First-principles data

Compound & Space group & Functional & Result \\
\hline
rhombohedral La4Ag3In & R-3m, no. 166 & r2SCAN meta-GGA & unit cell volume (hexagonal axes) 686.9 Å³; number of atoms in the cell 24; volume per atom 28.62 Å³ \\
hexagonal Ta4AuSiC2 & P-6m2, no. 187 & mBEEF & unit cell volume (Z = 1) 111.4 Å³ \\
TlAlS2 & I4/mcm & r2SCAN+rVV10 & unit cell volume (Z = 4) 371.7 Å³ \\
orthorhombic titanium nickel stannide & Pnma, no. 62 & r2SCAN meta-GGA & unit cell volume 198.0 Å³; number of formula units Z 4 \\
NiAsTe & P3m1 & r2SCAN+rVV10 & unit cell volume (3 atoms) 58.99 Å³; volume per atom 19.66 Å³ \\
rhombohedral Be5STe4 & R3m, no. 160 & SevenNet-l3i5 (machine-learned potential) & unit cell volume (hexagonal axes) 633.2 Å³; number of formula units Z 3 \\
rhombohedral SrCaTe2 & R3m, no. 160 & DFT (PBEsol) & unit cell volume (hexagonal axes) 405.8 Å³; number of atoms in the cell 12 \\
rhombohedral Mg2GaAl3O8 & R3m, no. 160 & DFT (PBEsol) & unit cell volume (hexagonal axes, 42 atoms) 404.4 Å³ \\
monoclinic Sr3Pt4In2 & C2/m, no. 12 & r2SCAN meta-GGA & unit cell volume (Z = 2) 446.0 Å³ \\
orthorhombic Y3Zn9Sn2 & Immm, no. 71 & r2SCAN meta-GGA & unit cell volume 530.3 Å³; number of formula units Z 2 \\
orthorhombic MnVO4 & Cmmm, no. 65 & DFT (PBE) & unit cell volume 117.1 Å³; number of formula units Z 2; volume per atom 9.760 Å³ \\
tetragonal Ni2TlGe2 & I4/mmm, no. 139 & r2SCAN+rVV10 & unit cell volume 185.0 Å³; number of atoms in the cell 10; volume per atom 18.50 Å³ \\